Computed values

Crystal  Space group  Method  Result
1T-PtSe2  -  r²SCAN+rVV10  unit cell volume 63.78 Å³; number of formula units Z 1
BaReO3  P63/mmc, #194  DFT-r2SCAN  unit cell volume (Z = 4) 277.2 Å³